r2SCAN gives AgTe3 (Im-3m) a formation energy per atom of -0.01 eV/atom.